{"compound": "Ag₂TeSeS₂ (010) surface", "space_group": "Cc", "system": "S termination above Ag", "method": "r2SCAN+rVV10", "mean tensile surface stress (τ11 + τ22)/2 [N/m]": 0.0}